First-principles data

* CuHg2AlS4 in I-4, No. 82, at 300 kelvin: r2SCAN meta-GGA third-order anharmonic force in classically sampled thermal configurations as a percent of the harmonic force 24, percent of heat-carrying phonon scattering due to four-phonon processes 37, percent of lattice heat conduction due to interband phonon tunneling 13
* CsZn2(BO3)Cl2 in R32, No. 155, at 300 kelvin: r2SCAN meta-GGA third-order anharmonic force in classically sampled thermal configurations as a percent of the harmonic force 18
* hexagonal Sm2O3 in P-3m1, No. 164, at 600 kelvin: r2SCAN meta-GGA third-order anharmonic force in classically sampled thermal configurations as a percent of the harmonic force 22, percent of heat-carrying phonon scattering due to four-phonon processes 22, percent of lattice heat conduction due to interband phonon tunneling 15
* CrB-type VB in Cmcm, No. 63, at 300 kelvin: r2SCAN meta-GGA third-order anharmonic force in classically sampled thermal configurations as a percent of the harmonic force 10, percent of heat-carrying phonon scattering due to four-phonon processes 1, percent of lattice heat conduction due to interband phonon tunneling 0.00